Simulation summary

- orthorhombic LiSbSe<sub>2</sub> (Cmme, orthorhombic): r²SCAN volume of the unit cell (Z = 8) 743.5 Å³
- tetragonal PdAu<sub>2</sub>Ag<sub>2</sub>Sb (P-4m2, tetragonal): PET-MAD-S 1.6 (machine-learned potential) volume of the unit cell (6 atoms) 126.7 Å³, volume per atom 21.12 Å³
- monoclinic ZrSnGe (P2<sub>1</sub>/m, monoclinic): r²SCAN volume of the unit cell (78 atoms) 1876 Å³, volume per atom 24.05 Å³
- hexagonal LiAu<sub>2</sub> (P6/mmm, hexagonal): GGA-PBEsol (remark: doubtful) volume of the unit cell (3 atoms) 50.90 Å³, volume per atom 16.97 Å³